Calculated properties

crystal	space group	case	theory	calculated energy band gap [eV]
YxCa1−xTiO3 (x = 0.625)	No. 62	random substitutional alloy	DFT-HSE06	1.29
CaIr2In7	No. 139	-	DFT-HSE06	0.00